Calculated properties

Q: What does r2SCAN give for CuTiP2O8 (P2_1/m)?
A: The stiffness coefficient c11 is 93.0 GPa, the stiffness coefficient c12 is -13.2 GPa, the stiffness coefficient c13 is 30.2 GPa, the stiffness coefficient c22 is 153 GPa, the stiffness coefficient c23 is -21.4 GPa and the stiffness coefficient c33 is 126 GPa.

Task: estimate the r2SCAN result for FeMnB2 (Pmn2_1).
Answer: bare plasma frequency ωpl 4.04 eV, r.m.s. Fermi speed 3.51 ×10⁵ m/s, bulk resistivity × electron mean free path 11.7 ×10⁻¹⁶ Ω m², smallest intraband plasma frequency 3.23 eV, maximum Drude plasma frequency 5.09 eV and product of bulk resistivity and mean free path (ρ0λ) along the optimal axis 7.74 ×10⁻¹⁶ Ω m²

Q: What does r2SCAN give for ordered Li3Mg0.2Cd0.8 (P4/mmm)?
A: The mean Li Bader volume is 4.3 Å³, the mean Mg Bader volume is 63.4 Å³ and the mean Cd Bader volume is 61.2 Å³.

Task: estimate the r2SCAN result for SnMgTl2O6 (R3).
Answer: shortest Sn–O bond length 2.05 Å, shortest Mg–O bond length 2.08 Å and shortest Tl–O bond length 2.18 Å

Q: What does r²SCAN+rVV10 give for the (110) surface of sulvanite-type Cu3VTe4 (P-43m) (ending in half a plane of Cu2Te2 over CuVTe2)?
A: The offset of the empty surface band minimum below the bulk CBM is 0.13 eV and the isotropic surface stress f (tensile positive) is 0.2 N/m.

Task: estimate the r²SCAN+rVV10 result for ordered Rb1.5Na0.5AuSb (Pm).
Answer: formation enthalpy -0.53 eV per atom

Q: What does GFN1-xTB (tight binding) give for TaSi4C5 (P3m1)?
A: The calculated VBM–CBM gap is 0.00 eV.

Q: What does r²SCAN+rVV10 give for Mn(SCN)2·4H2O (P21/c)?
A: The energy above the ground-state hull is 144 meV per atom, the E_coh per atom is 4.11 eV per atom and the mass density is 1.76 g/cm³.